DFT results

We ran DFT-PBE on CALGO (CaGdAlO₄) (No. 107) and found that its density is 5.87 g/cm³, its energy above competing phases is 28 meV/atom and its cohesive energy is 6.23 eV/atom.